Computed values

When NaThTeF3 (P3m1) (wavelength: 1064) is calculated with crystal optics for second-harmonic generation (r2SCAN's bands, shifted to HSE06's gap), the birefringent walk-off at the best phase-matching orientation for a 1064 nm pump is 10.4 degrees, the birefringence at 1064 nm is 0.323 and the short-wavelength phase-matching limit of the SHG output is 419 nm.